* film of P6/mmm SrAg5(10-10) on I4_1/amd titanium dioxide (101): r2SCAN+rVV10 shortest interatomic distance across the interface 2.42 Å, interface dipole -1.90 eV
* Ag3Ga2AlSe6 (I-4): r2SCAN bulk modulus B_0 58 GPa
* Cu2SnTe3 (Cmc21), +1% biaxial strain in the (001) plane: PBEsol volume 28.4 Å³/atom
* K3LuNb2O8 (P-3m1): SevenNet-0 (machine-learned potential) lowest optical phonon frequency at Γ (imaginary shown as negative) -44.76 cm-1
* tetragonal CaRuGe (P4/nmm, No. 129): r2SCAN volume 20.6 Å³/atom
* tetragonal CaEu2AsBr3 (P4/mmm, No. 123): HSE06 theoretical energy band gap 0.91 eV
* orthorhombic Y2NiIrGa4 (Amm2, No. 38): r2SCAN density of states at the Fermi level with spin-orbit coupling 0.47 per eV per atom
* rhombohedral Ga3B4Sb7 (R3m, No. 160): PBEsol (remark: without LO-TO splitting) highest optical phonon frequency at Γ 567 cm-1
* orthorhombic BaCaInN (Cmcm, No. 63): r2SCAN+rVV10 G-modulus 22.2 GPa, elastic modulus (E) 55.8 GPa, Poisson ratio 0.26, calculated density 4.81 g cm⁻³, B 36.6 GPa, A_U 0.85
* cubic WFe4Zn (F-43m, No. 216): r2SCAN Fe–Fe nearest-neighbor distance 2.36 Å, Fe–Zn nearest-neighbor distance 2.77 Å, W–Fe nearest-neighbor distance 2.78 Å
* hexagonal TlPF6 (thallium(I) hexafluorophosphate) (P6_3/mmc, No. 194): r2SCAN+rVV10 calculated density 5.09 g cm⁻³, energy above the lowest-energy combination of other phases 7 meV atom⁻¹, E_coh 4.11 eV per atom; vs expt.: TlPF6 (cubic, Fm-3m): density = 4.6 g/cm³
* half-Heusler GdPtSb, T/K = 300: r2SCAN lattice thermal conductivity (k_L) 4.0 W m⁻¹ K⁻¹, κ_L (isotopically pure) 4.1 W m⁻¹ K⁻¹, lattice thermal conductivity of a polycrystal with 100 nm grains 2.7 W m⁻¹ K⁻¹, lattice thermal diffusivity 2.4 mm²/s, ρc_v 1.66 MJ/(m³ K), anharmonic phonon linewidth as a percentage of phonon frequency (weighted by heat capacity) 1.5